[LDA] SiSn (Pmna, No. 53): unit-cell volume = 202.4 Å³, number of atoms in the cell = 8
[MACE-MPA-0 (machine-learned potential)] TiGeSi (C2/c, No. 15): unit-cell volume = 180.4 Å³, number of atoms in the cell = 12
[MACE-MPA-0 (machine-learned potential)] Al2PBi (R3m, No. 160): unit-cell volume (hexagonal axes, 12 atoms) = 312.5 Å³
[MACE-MPA-0 (machine-learned potential)] TaNbSb2O10 (P1, No. 1): unit-cell volume = 172.3 Å³, number of atoms in the cell = 14, volume per atom = 12.31 Å³
[r2SCAN+D4] RhTi2Te4 (P-3m1, No. 164): unit-cell volume (Z = 1) = 167.5 Å³, volume per atom = 23.93 Å³
[PET-OMat-S+D3(BJ) (machine-learned potential)] In2GaAlSb4 (I-4, No. 82): unit-cell volume = 509.2 Å³, number of formula units Z = 2
[PET-MAD-S 1.6 (machine-learned potential)] KBrCl2 (P63/mmc): unit-cell volume (8 atoms) = 321.0 Å³, volume per atom = 40.12 Å³
[MACE-MPA-0 (machine-learned potential)] ZnGa4P4S (R3m, No. 160): unit-cell volume (hexagonal axes, 30 atoms) = 623.5 Å³
[r2SCAN] PtPd2Tl (P4/mmm): unit-cell volume = 66.78 Å³, number of atoms in the cell = 4
[PBEsol] TiTa2Si6 (C222, No. 21): unit-cell volume (18 atoms) = 255.6 Å³
[PET-OMat-S (machine-learned potential)] CsAsCl6 (F-43m, No. 216): unit-cell volume (Z = 4) = 1183 Å³
[r2SCAN] Ba3PbO5 (P-43m): unit-cell volume = 192.1 Å³, number of formula units Z = 1
[PET-OMat-S (machine-learned potential)] AlIn3As4 (P-43m, No. 215): unit-cell volume (8 atoms) = 223.7 Å³
[PBEsol] hexagonal CdTe (P63mc, No. 186): unit-cell volume = 135.5 Å³, number of formula units Z = 2
[PET-OMat-S+D3(BJ) (machine-learned potential)] S (P3221) (remark: doubtful: it relaxed to a cell whose proportions differ from the given one's by over 8%): unit-cell volume = 209.4 Å³, number of atoms in the cell = 9
[r2SCAN+U] ZrTiVO6 (Ama2, No. 40): unit-cell volume (36 atoms) = 397.8 Å³, volume per atom = 11.05 Å³
[EAM (force field)] PtAu7 (Fm-3m): unit-cell volume = 535.2 Å³, number of formula units Z = 4
[MACE-MPA-0 (machine-learned potential)] K3TaNb2O9 (Cm, No. 8): unit-cell volume = 405.3 Å³, number of formula units Z = 2
[PBE] Zr3TiGaAl3 (Pm, No. 6): unit-cell volume = 147.7 Å³, number of formula units Z = 1
[PBE] PdPt3Ge2Si2 (Pm, No. 6): unit-cell volume (8 atoms) = 129.3 Å³, volume per atom = 16.16 Å³
[r2SCAN+U] FeSeF7 (Cmc21, No. 36): unit-cell volume = 1042 Å³, number of formula units Z = 8
[vdW-DF3-opt1] NbMo4Si (Amm2, No. 38): unit-cell volume (12 atoms) = 183.1 Å³
[r2SCAN+rVV10] C28H16Cu2F8N2O10 (P-1, No. 2): unit-cell volume = 654.1 Å³, number of formula units Z = 1
[r2SCAN] NaPr2RuO6 (P21/c, No. 14): unit-cell volume = 261.2 Å³, number of formula units Z = 2